| compound | space group | functional | longest distance from Se to its first shell of neighbours [Å] |
|---|---|---|---|
| SeTe₂ | P1 | HSE06+D3 | 2.593 |